Q: What does SevenNet-0 (machine-learned potential) give for AgCu₂Sn in No. 38?
A: The cell volume (Z = 4) is 258.8 Å³ and the volume per atom is 16.18 Å³.

Q: What does r²SCAN give for CsSmPb in P4/nmm?
A: The cell volume (6 atoms) is 280.7 Å³.

Task: estimate the GGA-PBEsol result for karelianite (V₂O₃) (remark: doubtful).
Answer: cell volume (hexagonal axes, 30 atoms) 282.0 Å³ and volume per atom 9.399 Å³

Task: estimate the LDA result for 3R-GaSe.
Answer: cell volume (hexagonal axes, Z = 6) 282.1 Å³

Task: estimate the GGA-PBEsol result for Zr5Tl in Cmmm.
Answer: cell volume (12 atoms) 262.3 Å³

Q: What does PET-OMat-S (machine-learned potential) give for CaGa₂ in No. 194?
A: The cell volume (6 atoms) is 129.4 Å³ and the volume per atom is 21.57 Å³.

Task: estimate the LDA result for ZrTiAs in No. 139.
Answer: cell volume 201.4 Å³, number of atoms in the cell 12 and volume per atom 16.78 Å³

Q: What does r2SCAN+rVV10 give for Zn2SiS4 in Pmn21?
A: The cell volume (14 atoms) is 283.6 Å³.

Task: estimate the Stillinger-Weber (force field) result for CdHgZn₆Se₈ in No. 8.
Answer: cell volume 767.0 Å³ and number of atoms in the cell 32

Task: estimate the r2SCAN+SOC result for MgPd₂ in No. 62.
Answer: cell volume (12 atoms) 183.5 Å³

Task: estimate the r²SCAN result for Np₂Ni₂In in No. 127.
Answer: cell volume 199.3 Å³ and number of atoms in the cell 10

Q: What does GGA-PBEsol give for CeCu₂Ge₂ in No. 139?
A: The cell volume (10 atoms) is 169.1 Å³.

Q: What does GGA-PBEsol give for EuReSbBi in No. 139?
A: The cell volume (Z = 4) is 384.5 Å³.

Task: estimate the GGA-PBE result for diamond-cubic Ge in Fd-3m.
Answer: cell volume (8 atoms) 191.4 Å³ and volume per atom 23.93 Å³

Task: estimate the r2SCAN+D4 result for Sb₂O₃ in No. 45.
Answer: cell volume (Z = 4) 332.2 Å³

Q: What does r²SCAN give for Cu₂GeS₃ in No. 36?
A: The cell volume (24 atoms) is 439.0 Å³ and the volume per atom is 18.29 Å³.

Q: What does r2SCAN+rVV10 give for ScNb₂B₄ in No. 71?
A: The cell volume (Z = 2) is 149.7 Å³.

Task: estimate the r²SCAN result for Tc in Fm-3m.
Answer: cell volume (4 atoms) 56.98 Å³

Task: estimate the MACE-MPA-0+D3(BJ) (machine-learned potential) result for W₂Mo₃S₆Se₄ in No. 8.
Answer: cell volume (30 atoms) 560.1 Å³

Task: estimate the r²SCAN result for InGa₃N₄ in No. 121.
Answer: cell volume 197.8 Å³, number of atoms in the cell 16 and volume per atom 12.36 Å³

Q: What does rev-vdW-DF2 give for TiAs₂Se₂ in No. 166?
A: The cell volume (hexagonal axes) is 330.6 Å³ and the number of formula units Z is 3.

Q: What does PBEsol+D3 give for RbSnP in No. 160?
A: The cell volume (hexagonal axes, 9 atoms) is 267.4 Å³ and the volume per atom is 29.71 Å³.

Task: estimate the GGA-PBE result for Mg₄Tm₂ErNi₄ in No. 71.
Answer: cell volume (Z = 2) 417.6 Å³

Task: estimate the GGA-PBE result for SnGeSi₆O₁₆ in No. 69.
Answer: cell volume 843.7 Å³, number of atoms in the cell 96 and volume per atom 8.789 Å³